DFT results

r2SCAN+rVV10 with HSE06 band edges gives YOF(0001) [R$\bar{3}$m] on top of ZrSe$_{2}$(0001) [P$\bar{3}$m1] a valence offset (film less substrate) of -1.25 eV and a conduction offset (film less substrate) of 4.56 eV.

r2SCAN+rVV10 with HSE06 band edges predicts that Ibam Ba2ZnAs2(110) on Pnma BaCO3(001) has a valence offset (film less substrate) of 4.35 eV and a conduction offset (film less substrate) of -0.794 eV.

r2SCAN+rVV10 with HSE06 band edges predicts that Sr$_{2}$TiO$_{4}$(001) [I4/mmm] on top of Ge(100) [Fd$\bar{3}$m] has a valence offset (film less substrate) of -3.64 eV and a conduction offset (film less substrate) of -0.778 eV.

r2SCAN+rVV10 with HSE06 band edges predicts that Pnnm OsP2(010) on P63/mmc MoSe2(0001) has a valence offset (film less substrate) of -0.657 eV and a conduction offset (film less substrate) of -0.681 eV.

r2SCAN+rVV10 with HSE06 band edges predicts that SrZnF$_{4}$(101) [I4$_{1}$/a] on top of CuGaSe$_{2}$(101) [I$\bar{4}$2d] has a valence offset (film less substrate) of -4.14 eV and a conduction offset (film less substrate) of 2.15 eV.

r2SCAN+rVV10 with HSE06 band edges gives ScNiSb(110) [F$\bar{4}$3m] on top of SrN$_{2}$O$_{6}$(110) [Pa$\bar{3}$] a valence offset (film less substrate) of 5.15 eV and a conduction offset (film less substrate) of -0.27 eV.

r2SCAN+rVV10 with HSE06 band edges gives BaTe(100) [Fm$\bar{3}$m] on top of PbTe(100) [Fm$\bar{3}$m] a valence offset (film less substrate) of -0.529 eV and a conduction offset (film less substrate) of 1.13 eV.

r2SCAN+rVV10 with HSE06 band edges gives Cu$_{2}$ZnSiTe$_{4}$(110) [I$\bar{4}$2m] on top of CdS(11$\bar{2}$0) [P6$_{3}$mc] a valence offset (film less substrate) of 1.35 eV and a conduction offset (film less substrate) of 0.04 eV.

r2SCAN+rVV10 with HSE06 band edges gives NaBr(100) [Fm$\bar{3}$m] on top of ZnSnSb$_{2}$(100) [I$\bar{4}$2d] a valence offset (film less substrate) of -2.37 eV and a conduction offset (film less substrate) of 2.61 eV.

r2SCAN+rVV10 with HSE06 band edges gives Immm Rb2PtS2(001) on P-1 HfZrO4(001) [baddeleyite (001)] a valence offset (film less substrate) of 4.35 eV and a conduction offset (film less substrate) of 1.39 eV.

r2SCAN+rVV10 with HSE06 band edges gives Nb$_{2}$Se$_{9}$(010) [P$\bar{1}$] on top of AlGaAs$_{2}$(100) [P$\bar{4}$m2] [zincblende (110)] a valence offset (film less substrate) of -0.28 eV and a conduction offset (film less substrate) of -0.54 eV.

r2SCAN+rVV10 with HSE06 band edges gives P4/nmm SnO(001) on I-43d Bi4Ge3O12(100) a valence offset (film less substrate) of 3.00 eV.